Formula; Symmetry; Method; Remark; Result
indium antimonide (InSb); #166; vdW-DF-C09; -; "volume of the unit cell (hexagonal axes) 169.1 Å³; number of formula units Z 3; volume per atom 28.19 Å³"
ordered Cd0.25Hg0.25Zn0.5Te0.5Se0.5; #6; Stillinger-Weber (force field); -; "volume of the unit cell 223.8 Å³; number of atoms in the cell 8"
praseodymium magnesium germanide (Pr4Mg7Ge6); #12; r2SCAN; -; volume of the unit cell (34 atoms) 789.5 Å³
calcium iron titanium oxide (CaFe3Ti4O12); #204; r2SCAN+U; -; "volume of the unit cell (Z = 2) 418.4 Å³; volume per atom 10.46 Å³"
RbCu9HgMnSb4S13; P1; HSE06; -; "volume of the unit cell 623.2 Å³; number of atoms in the cell 29; volume per atom 21.49 Å³"
Mn-Ni compound MnNi3; #139; r2SCAN; doubtful; volume of the unit cell (Z = 4) 179.1 Å³
GeIr2O6; #51; HSE06; -; "volume of the unit cell (Z = 4) 366.1 Å³; volume per atom 10.17 Å³"
CaY3In8; R3m; PET-OMAD-S (machine-learned potential); -; "volume of the unit cell (hexagonal axes) 886.9 Å³; number of atoms in the cell 36"
NaNbO(SeO3)2; #36; r2SCAN+rVV10; -; "volume of the unit cell 603.2 Å³; number of atoms in the cell 44; volume per atom 13.71 Å³"
tungsten tantalum niobium carbide (WTaNb2C4); #123; MACE-MPA-0 (machine-learned potential); -; "volume of the unit cell 88.96 Å³; number of atoms in the cell 8"
Gd8MnTa7O32; C2; r2SCAN; -; volume of the unit cell (Z = 2) 1200 Å³
Tm2V2O7; Fd-3m; PBE+U; -; "volume of the unit cell 1008 Å³; number of formula units Z 8; volume per atom 11.46 Å³"
ordered CdSnSe1.5Te0.5; #99; SevenNet-l3i5 (machine-learned potential); -; "volume of the unit cell 218.7 Å³; number of atoms in the cell 8"
Y-Co-Sn compound Y3Co2Sn3; #12; r2SCAN; -; volume of the unit cell (Z = 2) 356.2 Å³
Ba3Sr3Te2Se4; #5; r2SCAN; -; "volume of the unit cell (24 atoms) 870.6 Å³; volume per atom 36.27 Å³"
calcium magnesium selenide (CaMgSe2); #115; PBEsol+D3(BJ); -; volume of the unit cell (4 atoms) 118.1 Å³
titanium molybdenum germanide (TiMoGe); #62; r2SCAN; -; volume of the unit cell (12 atoms) 189.7 Å³
vanadium ruthenium silicide (VRuSi); #216; PBEsol; -; volume of the unit cell (12 atoms) 181.1 Å³
yttrium scandium nitride (Y2Sc3N5); #71; MACE-MPA-0 (machine-learned potential); -; "volume of the unit cell (Z = 2) 257.6 Å³; volume per atom 12.88 Å³"
indium gallium phosphide (In3Ga2P5); #119; LDA; -; "volume of the unit cell 454.7 Å³; number of formula units Z 2"
Li2Bi(CO3)(PO4); #4; r2SCAN; -; volume of the unit cell (Z = 2) 297.1 Å³
europium tin germanide (EuSn2Ge3); #57; PBE+U; -; "volume of the unit cell 636.0 Å³; number of atoms in the cell 24; volume per atom 26.50 Å³"
nickel iridium phosphide (NiIrP); #129; r2SCAN; -; "volume of the unit cell 72.18 Å³; number of formula units Z 2; volume per atom 12.03 Å³"
Sr24SnGe7O40; #44; r2SCANh; -; "volume of the unit cell 2144 Å³; number of formula units Z 2"
PbZn3S3Te; #156; r2SCAN; -; "volume of the unit cell (8 atoms) 200.6 Å³; volume per atom 25.07 Å³"
Zr2PON; #58; r2SCAN+rVV10; -; "volume of the unit cell 287.8 Å³; number of atoms in the cell 20"
magnesium aluminum selenide (MgAl2Se4); #12; r2SCAN; -; "volume of the unit cell (Z = 2) 300.0 Å³; volume per atom 21.43 Å³"
calcium zinc oxide (Ca2ZnO3); #164; BEEF-vdW; -; volume of the unit cell (Z = 1) 77.30 Å³
ordered ZnSe0.5Te0.5; #160; PET-OMat-S (machine-learned potential); -; "volume of the unit cell (hexagonal axes, 12 atoms) 319.1 Å³; volume per atom 26.59 Å³"
Mg2Zn3S4Se; I-4m2; PET-OMat-S (machine-learned potential); -; "volume of the unit cell 439.9 Å³; number of formula units Z 2; volume per atom 22.00 Å³"
Bi4P2Se3; #164; rev-vdW-DF2; -; "volume of the unit cell 244.3 Å³; number of atoms in the cell 9"
ordered Si0.875Sn0.125; #121; GFN1-xTB (tight binding); -; "volume of the unit cell 366.7 Å³; number of atoms in the cell 16"